Simulation summary

We ran r²SCAN on Sr8NiSi in P4/nmm and found that its volume is 46 Å³/atom.

When KNa2Li2Bi4 in I4mm is calculated with r²SCAN+rVV10, the density is 6.49 g/cm³, the energy above competing phases is 33 meV/atom, the cohesive energy is 2.29 eV/atom and the states at Fermi level is 0.26 per eV per atom.